formula  space group  system  functional  defect formation energy E^f for a mid-gap Fermi level [eV]
Cs2PtC2  P-3m1, #164  P dopant on a C site (P_{C}), in the growth that favours it most  r²SCAN with HSE06 band edges  2.15